## UFeAl₂ in Cmcm
r²SCAN, at 300 K with vibrations results
r2SCAN volume at 300 K including vibrational effects: 17.20 Å³/atom

## zinc-blende germanium carbide in F-43m
r²SCAN, at 300 K with vibrations results
r2SCAN volume at 300 K including vibrational effects: 12.01 Å³/atom

## TiTa3Al3 in P-6m2
r²SCAN, at 300 K with vibrations results
r2SCAN volume at 300 K including vibrational effects: 16.67 Å³/atom

## Ge₃Si₁₃ in P1
r²SCAN, at 300 K with vibrations results
r2SCAN volume at 300 K including vibrational effects: 20.71 Å³/atom